| crystal | space group | method | result |
|---|---|---|---|
| triclinic Co2RhW3 | P-1, #2 | PBEsol | unit cell volume 159.9 Å³; number of formula units Z 2 |
| SrPd2GaP | I4mm | r2SCAN | volume of the unit cell (10 atoms) 188.3 Å³; volume per atom 18.83 Å³ |
| PdPt12Zn3 | P4/mmm | r2SCAN | unit cell volume 237.8 Å³; number of atoms in the cell 16 |
| rhombohedral CdMg3S4 | R-3m, #166 | r²SCAN+rVV10+SOC | unit cell volume (hexagonal axes, 24 atoms) 435.5 Å³ |
| trigonal Ge4S5Te3 | P3m1, #156 | r²SCAN+rVV10 | unit-cell volume 271.5 Å³; number of formula units Z 1; volume per atom 22.63 Å³ |
| GaAlB2N4 | R3m | BLYP | volume of the conventional unit cell (hexagonal axes) 210.7 Å³; number of formula units Z 3 |
| tetragonal MgNb4SiSn2 | I4/mcm, #140 | r2SCAN | cell volume 582.7 Å³; number of atoms in the cell 32 |
| defect chalcopyrite mercury gallium selenide | I-4, #82 | PBE+D3(BJ) | volume of the conventional unit cell 359.6 Å³; number of atoms in the cell 14 |
| IrCo5Ni | I4mm | MACE-MPA-0 (machine-learned potential) | conventional cell volume 162.2 Å³; number of formula units Z 2 |
| trigonal BeCdSeTe | P3m1, #156 | r2SCAN | cell volume V 205.5 Å³; number of formula units Z 2 |
| hexagonal lead(II) telluride | P63/mmc, #194 | LDA | volume of the unit cell (Z = 2) 130.6 Å³ |
| V3N2 | Pmn21 | r2SCAN | unit cell volume 97.10 Å³; number of atoms in the cell 10; volume per atom 9.710 Å³ |
| cubic In4V | Im-3m, #229 | MACE-MPA-0 (machine-learned potential) | cell volume (10 atoms) 250.4 Å³ |
| trigonal cesium antimony chloride | P321, #150 | B3LYP | volume of the conventional unit cell 529.3 Å³; number of formula units Z 1; volume per atom 37.81 Å³ |
| rhombohedral LaMgO6RuSr | R3, #146 | r2SCAN | unit-cell volume (hexagonal axes, 30 atoms) 366.3 Å³ |
| tetragonal Al2AsN | P4/mmm, #123 | LDA | unit cell volume 53.27 Å³; number of atoms in the cell 4; volume per atom 13.32 Å³ |
| orthorhombic B4CrMg | Immm, #71 | r2SCAN | cell volume V (12 atoms) 102.0 Å³; volume per atom 8.500 Å³ |
| tetragonal AgAl3Ce | I4mm, #107 | r2SCAN | unit cell volume (Z = 2) 205.9 Å³ |
| orthorhombic Co6TaZn5 | Cmmm, #65 | r2SCAN | volume of the conventional unit cell 292.3 Å³; number of atoms in the cell 24 |
| rhombohedral Ge3Si2Sn5 | R3m, #160 | PET-OMat-S (machine-learned potential) | unit cell volume (hexagonal axes) 879.6 Å³; number of formula units Z 3 |
| BiSbSe3 | R3m | rev-vdW-DF2 | volume of the unit cell (hexagonal axes, 15 atoms) 420.0 Å³; volume per atom 28.00 Å³ |
| monoclinic Fe2Pd3Pt4 | C2/m, #12 | EAM (force field) | volume of the unit cell (Z = 2) 250.6 Å³ |
| rhombohedral Ge3Si2Sn3 | R3m, #160 | PET-OMat-S (machine-learned potential) | volume of the unit cell (hexagonal axes) 656.1 Å³; number of formula units Z 3 |
| trigonal MoN4Ti2V | P3m1, #156 | MACE-MPA-0 (machine-learned potential) | unit cell volume 77.12 Å³; number of atoms in the cell 8 |